First-principles data

r2SCAN gives LaRu2AsP (space group I4mm) a cell volume (10 atoms) of 184.1 Å³.